DFT results

tetragonal CGa$_2$LaRu$_2$ (P4/mmm, tetragonal) by DFT-r2SCAN -> ΔE$_f$ -0.48 eV/atom